[r2SCAN+rVV10] orthorhombic TaCl2F2 [Immm, No. 71]: dNN(Ta–F) = 1.88 Å, dNN(Ta–Cl) = 2.41 Å
[r2SCAN] orthorhombic Ba5Sr12Ca [Cmmm, No. 65]: distance to the convex hull = 7 meV atom⁻¹, cohesive energy (E_coh) = 1.88 eV atom⁻¹, crystallographic density Dx = 2.80 g/cm3
[r2SCAN+U shifted to the HSE06 gap] MgV3O8 [C2/c]: optical absorption edge at 1 μm⁻¹ (direct transitions only) = 2.98 eV, computed E_onset − Eg = 0.04 eV, optical absorption edge at 10 μm⁻¹ (direct transitions only) = 3.39 eV, direct contribution to the absorption coefficient at 589 nm = 0.00 per μm, ideal solar conversion efficiency of a 0.5 micron thick PV cell without phonon-assisted absorption = 4.6 %
[TM] monoclinic PbCd3S4 [Pm, No. 6], +1.5% (001) biaxial strain (remark: doubtful: it relaxed to a cell whose proportions differ from the given one's by over 8%): average volume per atom = 26 A^3/atom
[derived from displacements and Berry phases for the dielectric response (r2SCAN)] orthorhombic Gd3ScO6 [Cmc21, No. 36]: mean polar phonon frequency = 204 cm^-1
[r2SCAN] Sr2NbSbO7 [Cm]: crystallographic density Dx = 5.407 g/cm3, average nearest-neighbor distance ⟨dNN⟩ = 2.040 Å, unit-cell parameter a = 27.32 Å, b-axis lattice constant = 3.970 Å, c = 5.684 Å, conventional unit cell angle β = 90.03 deg
[PBEsol+SOC] tetragonal FeNiZn2 [P4/mmm, No. 123]: D(E) averaged from about 0.2 eV below to about 0.2 eV above EF = 0.537 states/eV per atom, largest local magnetic moment (spin contribution) = 2.386 μ_B, largest single-atom μ_orb (magnitude) = 0.068 μ_B
[r2SCAN] tetragonal MgAu2Zn2 [I4/mmm, No. 139]: imaginary part of the dielectric constant due to interband transitions at 3 eV = 6.8, imaginary part of the dielectric constant due to interband transitions at 5 eV = 4.8
[r2SCAN] KNpF5 [C2/c]: formation energy = -3.7 eV atom⁻¹
[SOGGA] tetragonal ordered Zr0.75Ti0.25AuIn2 [I4/mmm, No. 139]: computed band gap = 0.0 eV
[r2SCAN+U] triclinic Li3Mn3Ti2O10 [P-1, No. 2] (remark: the crystal is unstable): energy required to liberate one O2 molecule = -2.91 eV per molecule
[r2SCAN] Sc2AlSi2 [P4/mbm], (100) surface, ending in half a plane of Al over Si: mean of the two principal surface stresses (tension positive) = 0.9 N/m
[r2SCAN] trigonal NaB3N [P-3m1, No. 164]: crystallographic density Dx = 2.50 g/cm3, energy relative to competing phases = 268 meV atom⁻¹, cohesive energy (E_coh) = 5.22 eV atom⁻¹
[r2SCAN] tetragonal Ti3Ge2 [P4/mbm, No. 127] (remark: the magnetic order is undecided): net spin moment = 0.0 μB/atom
[r2SCAN+rVV10] tetragonal Ra2PoSe2 [I4/mmm, No. 139]: average Bader volume of Ra = 32.6 Å³, average Bader volume of Po = 47.8 Å³, average Bader volume of Se = 37.5 Å³
[r2SCAN] tetragonal Ti9Fe2Ru18B8 [P4/mbm, No. 127]: number of 2p electrons per boron atom in filled states = 2.5, band center ε_2p − EF of occupied B states = -4.30 eV